At the r²SCAN level, Li4Au2BiSb (Amm2) shows a density ρ of 7.55 g/cm³, a cohesive energy of 2.76 eV per atom and a density of states at the Fermi level of 0.038 per eV per atom. At the r2SCAN+rVV10 level, K3TaS4 (P-43m) shows a density ρ of 1.54 g/cm³ and a cohesive energy of 4.26 eV per atom. According to r²SCAN, trinickel phosphide (R3) has a density ρ of 7.99 g/cm³, a cohesive energy of 4.67 eV per atom and a density of states at the Fermi level of 0.573 per eV per atom. Measurements on Ni3P (I-4) find a density of 7.9 g/cm³ (pycnometry). At the GGA-PBE level, Na3LiBr4 (Cmc21) shows a density ρ of 3.02 g/cm³, a decomposition energy ΔE_d (compound minus competing phases) of 18 meV per atom and a cohesive energy of 2.86 eV per atom. At the r²SCAN level, BaBeSi2O6 (P1) shows a density ρ of 4.12 g/cm³, a decomposition energy ΔE_d (compound minus competing phases) of 50 meV per atom and a cohesive energy of 6.34 eV per atom. According to GGA-PBEsol, spinel CoNi2S4 (biaxially strained by -1.2% in the (001) plane) has a density ρ of 5.205 g/cm³, a mean nearest-neighbour distance of 2.132 Å, a shortest Co–X distance (X in the first shell) of 2.089 Å, a first-shell Co bond distance (max.) of 2.089 Å and a strain component in the direction normal to (001) of 0.924 %. According to r2SCAN+rVV10, NaOH·H2O (P2) has a density ρ of 1.85 g/cm³, a decomposition energy ΔE_d (compound minus competing phases) of 60 meV per atom and a cohesive energy of 3.55 eV per atom. In the lab, NaOH(H2O) (Pbca) shows a density of 1710 kg/m³, or 1.71 g/cm³. According to GGA-PBEsol, NbTi3N4 (P4/mmm) has a density ρ of 6.302 g/cm³, a mean nearest-neighbour distance of 2.095 Å, a unit-cell parameter a of 3.013 Å, a c-axis lattice parameter of 8.490 Å and a mean distance d_avg of the 6 nearest atoms from the Nb site of 2.144 Å. At the GGA-PBE level, BaAsP (P6/mmm) (1 + 1 superlattice) shows a density ρ of 4.980 g/cm³, a mean nearest-neighbour distance of 2.862 Å, a unit-cell parameter a of 4.494 Å, a c-axis lattice parameter of 9.276 Å, a mean separation ⟨d⟩ between arsenic and its 3 closest neighbors of 2.594 Å and a mean separation ⟨d⟩ between phosphorus and its 3 closest neighbors of 2.594 Å. At the r²SCAN level, Gd2WO6 (P2/c) shows a density ρ of 8.25 g/cm³ and a cohesive energy of 6.90 eV per atom. According to r²SCAN, Sr2InBSe5 (Pmc21) has a density ρ of 4.59 g/cm³, a decomposition energy ΔE_d (compound minus competing phases) of 45 meV per atom and a cohesive energy of 4.03 eV per atom. At the r²SCAN level, Ba3Tc2O7 (I4/mmm) shows a density ρ of 6.85 g/cm³, a decomposition energy ΔE_d (compound minus competing phases) of -5 meV per atom and a cohesive energy of 5.72 eV per atom.